Computed values

[DFT (PBE)] potassium lanthanum niobium oxide (KLaNb₂O₆) (P4/mmm, no. 123): cell volume = 133.5 Å³, number of formula units Z = 1
[PET-OMAD-S (machine-learned potential)] CsAu (Pm-3m): cell volume = 71.94 Å³, number of atoms in the cell = 2
[MACE-MPA-0 (machine-learned potential)] ordered Mg₀.₇₅Zn₀.₂₅O (P4/mmm, no. 123): cell volume V (8 atoms) = 78.38 Å³
[EAM (force field)] Pt-Au-Ag compound PtAu₈Ag₆ (R-3, no. 148): unit cell volume (hexagonal axes, Z = 3) = 770.0 Å³